## ordered Mg0.5Zn0.5Ir2Ga in P4/mmm
r2SCAN meta-GGA results
real permittivity ε′ at 633 nm: 2.8
ε″(633 nm): 12

## Sc4Ge2C in I4/mmm
r2SCAN meta-GGA results
reflectance at 450 nm: 43 %
reflectance at 550 nm: 48 %
reflectance at 633 nm: 49 %
reflectance at 650 nm: 49 %

## Ta5W4Ir in P4/mmm
r2SCAN meta-GGA results
ωp: 5.03 eV
square root of the mean-square Fermi velocity: 5.57 ×10⁵ m/s
ρ0λ product: 12.3 ×10⁻¹⁶ Ω m²
ħω_p,min: 4.26 eV
maximum Drude plasma frequency: 5.37 eV
ρλ product along the best axis: 10.7 ×10⁻¹⁶ Ω m²

## half-Heusler ThRhSb
r2SCAN and r2SCAN+rVV10 results
highest polar LO phonon frequency: 162 cm-1

## a-Sn23.1Ga9.7Mg3.2O64
r2SCAN+rVV10 results
remark: a learned potential made the glass
harmonic cV at 100 K: 0.167 kJ/(kg K)
harmonic cV at 150 K: 0.254 kJ/(kg K)
harmonic cV at 200 K: 0.322 kJ/(kg K)
harmonic cV at 250 K: 0.374 kJ/(kg K)
harmonic cV at room temperature: 0.413 kJ/(kg K)
harmonic cV at 400 K: 0.462 kJ/(kg K)

## Hf2Ti3Al2C3 in R3m, point defect V_Hf^{×} (6-fold site), 40-atom cell, from the pure elements
PET-MAD-S 1.6 (machine-learned potential) results
E_f: 7.02 eV

## TiGeO4 in P-421m
r2SCAN meta-GGA results
average volume per atom: 9.9 Å^3/atom

## Na3AlAs2 in Ibam, point defect Sn_As, 1 in 16
optB88-vdW results
calculated maximum gap around the Fermi energy: 0.496 eV
calculated energy separation between the highest filled and lowest empty states: 0.063 eV

## CaCu4P2 in R-3m, +1% biaxial strain in the (0001) plane
DFT-LDA results
density of electronic states g(E) within roughly 0.2 eV on either side of the Fermi level: 0.195 states/eV per atom

## MgInSn in I4mm
r2SCAN meta-GGA results
remark: elastically unstable
theoretical density: 5.83 g/cm³

## Fe3Cu in Cmmm
r2SCAN meta-GGA results
abs. cross section per particle volume (small sphere in water, 400–700 nm): 18 μm²/μm³
abs. cross section per particle volume (small sphere in water, 700–1350 nm): 5.3 μm²/μm³

## LaPdHg in P-62m
r2SCAN meta-GGA results
CIELAB lightness L*: 77
a* value: 3
b* coordinate in CIELAB colour space: 14
C* value in CIELAB color space: 14

## La4GeSb2Se in P2/m
r2SCAN+rVV10 results
Se 4p partial density of states at the Fermi level per eV per Se atom: 0.010

## CaB2S3O13 in P21/m
r2SCAN meta-GGA results
B quadrupolar coupling magnitude: 0.744 MHz
position of the highest-frequency peak in the boron NQR spectrum: 0.373 MHz

## ZrTaV4 in F-43m, 1 + 1 superlattice
DFT-LDA results
density of electronic states g(E) within roughly 0.4 eV on either side of the Fermi level: 1.379 states/eV per atom

## MnTi4N5 in I4/m
r2SCAN meta-GGA results
bulk modulus B0: 267 GPa

## rock-salt CsH in Fm-3m
PBE0 results
calculated minimum vertical gap between the valence and conduction bands: 3.97 eV
measured: band gap 4.4 eV (at zero pressure)

## ferroelectric BaAl2O4, point defect Cl_O, site 6c at 0.18 0.68 0.74
HSE06 hybrid DFT results
(+/−) defect level above the top of the valence band: 4.63 eV
(+/−) defect level below the bottom of the conduction band: 1.17 eV

## CaAgBi2 in P4/nmm
r2SCAN+rVV10 results
ΔEf: -0.44 eV/atom

## Ca2AuZn2 in C2/m
r2SCAN meta-GGA results
average net Bader charge per Ca atom: 1.36 e
average net Bader charge per Au atom: -1.46 e
average net Bader charge per Zn atom: -0.63 e

## B4SbAsP2 in Pm
HSE06 hybrid DFT results
calculated minimum direct band gap: 1.275 eV
direction-averaged hole mass mh (harmonic mean): 0.323 m_0

## UPu6O12 in R-3
r2SCAN meta-GGA results
average volume per atom: 15.2 Å^3/atom

## Fe2Sb in P4/nmm
r2SCAN + spin-orbit coupling results
magnetic anisotropy constant K: -2.19 MJ/m³
magnetocrystalline anisotropy energy: -0.33 meV per magnetic atom

## C14H7F4NO in P-1
HSE06 hybrid DFT results
calculated minimum vertical gap between the valence and conduction bands: 2.80 eV
calculated SOC-corrected band gap: 2.80 eV